crystal	space group	functional	result
ordered Hf0.75Ti0.25O2	I-42m	r²SCAN+SOC	conventional cell volume 261.3 Å³; number of atoms in the cell 24
6H-perovskite Ba3MgSb2O9	-	r2SCAN	conventional cell volume (30 atoms) 429.9 Å³
Fr2RbNbTe4 (francium rubidium niobium telluride)	I-42m	PET-MAD-S 1.6 (machine-learned potential)	conventional cell volume 771.0 Å³; number of formula units Z 2; volume per atom 48.19 Å³
Ba-Pt-In compound BaPtIn3	P4/nmm	r2SCAN	conventional cell volume (10 atoms) 270.2 Å³
Hf6Sb2As	P-62m	PBEsol	conventional cell volume (9 atoms) 183.4 Å³
ordered Ba3Mo0.5W1.5O9	R3	PBEsol	conventional cell volume (hexagonal axes) 1222 Å³; number of atoms in the cell 84
ordered Ta1.5Nb0.5S3	P6322	r²SCAN+rVV10	conventional cell volume (20 atoms) 363.6 Å³; volume per atom 18.18 Å³
NbP (niobium phosphide)	P-6m2	SevenNet-l3i5 (machine-learned potential)	conventional cell volume 32.14 Å³; number of formula units Z 1
ZnSiPSb	Cc	PBEsol+D3(BJ)	conventional cell volume 351.2 Å³; number of atoms in the cell 16
CaLaPdAg	Amm2	r2SCAN	conventional cell volume 208.5 Å³; number of formula units Z 2
GaAl2B3N6	Amm2	PBE+D3(BJ)	conventional cell volume 273.1 Å³; number of formula units Z 2
Ti2W2CoCu3	I4mm	PBE	conventional cell volume 223.7 Å³; number of atoms in the cell 16
KCs4CuO2Se	P4/mmm	PBEsol	conventional cell volume (Z = 1) 301.0 Å³
GeSb2Te4	R3m	r²SCAN+D4	conventional cell volume (hexagonal axes, 21 atoms) 661.7 Å³
wurtzite LiF	-	PBE0	conventional cell volume 39.96 Å³; number of atoms in the cell 4
MgZnF4 (magnesium zinc fluoride)	Cmmm	PBE	conventional cell volume 141.3 Å³; number of formula units Z 2
D022 TiAl3	-	PBE	conventional cell volume (Z = 2) 127.3 Å³
Si3Se4	C2/m	PET-OMAD-S (machine-learned potential)	conventional cell volume (14 atoms) 282.1 Å³
Ge2STe	Cm	MACE-MPA-0 (machine-learned potential)	conventional cell volume 198.5 Å³; number of formula units Z 2; volume per atom 24.81 Å³
Hf-Mn-Pd compound HfMnPd6	P4/mmm	PBEsol	conventional cell volume (8 atoms) 119.1 Å³; volume per atom 14.88 Å³
RbMoAs (rubidium molybdenum arsenide)	P63/m	r2SCAN	conventional cell volume (Z = 6) 545.6 Å³
YbNi2Si2 (ytterbium nickel silicide)	I4/mmm	r2SCAN	conventional cell volume 146.6 Å³; number of atoms in the cell 10
InGaPSb	Pmm2	PET-OMAD-S (machine-learned potential)	conventional cell volume 107.1 Å³; number of atoms in the cell 4
Ti-Fe-Ru compound Ti5FeRu4	P4/mmm	r2SCAN	conventional cell volume (10 atoms) 141.7 Å³